Simulation summary

DFT-r2SCAN predicts that a neutral vacancy on the Sc sublattice (12-fold site) in IrSc6Sb2 (P31m, No. 157) (27-atom cell) has a DOS within ~0.4 eV of E_F of 0.870 states/eV per atom.
BEEF-vdW gives a neutral vacancy on the Fe sublattice (next to 8 Fe) in Al3Fe5 (Im-3m, No. 229) (32-atom cell) a DOS within ~0.4 eV of E_F of 0.944 states/eV per atom, a near-E_F spin polarization of -29.91 %, a total spin moment m_s of the cell of 28.52 μ_B and a max. atomic spin moment m_s of 2.514 μ_B.
rVV10 predicts that Ni2MnRhSe8 (C2/m, No. 12) (remark: not the ground state) has a DOS within ~0.4 eV of E_F of 0.486 states/eV per atom, a near-E_F spin polarization of -7.07 %, an arithmetic mean of the Voigt and Reuss shear moduli of 21.74 GPa, a Young's modulus (Voigt–Reuss–Hill average) of 57.51 GPa, a maximum zone-centre phonon frequency ω_max of the modelled cell of 251.0 cm^-1 and a max. atomic spin moment m_s of 2.865 μ_B.
rev-vdW-DF2 predicts that a neutral Si vacancy (14-fold site) in TiTaNi2Si2 (Amm2) (24-atom cell) has a DOS within ~0.4 eV of E_F of 0.676 states/eV per atom.
DFT-r2SCAN gives a neutral Pt-on-La antisite (next to 2 Pt, 1 S and 3 Se) in PtLa6Se3S2 (P-1, No. 2) (36-atom cell) a DOS within ~0.4 eV of E_F of 0.526 states/eV per atom.
DFT-PBEsol gives InGa3Sb3As7 (R3m) (on the lattice of InGa3Al3As7) a DOS within ~0.4 eV of E_F of 0.289 states/eV per atom.
DFT-HSE06 gives Zn2Mg3 (Immm, No. 71) a DOS within ~0.4 eV of E_F of 0.280 states/eV per atom.
HSE12s gives a neutral vacancy on the Ir sublattice (site 3 of 3) in Ir4Y2Ge3Si (P-4m2, No. 115) (30-atom cell) a DOS within ~0.4 eV of E_F of 0.337 states/eV per atom.
DFT-HSE06 predicts that Sn8AuAgIr2 (I4/mmm, No. 139) has a DOS within ~0.4 eV of E_F of 0.359 states/eV per atom.
DFT-r2SCAN predicts that In5Ga2P3Bi4 (R3m, No. 160) has a DOS within ~0.4 eV of E_F of 0.160 states/eV per atom.
DFT-r2SCAN gives Pd8PtAs2 (C2/m, No. 12) a DOS within ~0.4 eV of E_F of 0.637 states/eV per atom.
DFT-PBEsol gives PtRhScMg (F-43m, No. 216) a DOS within ~0.4 eV of E_F of 0.501 states/eV per atom.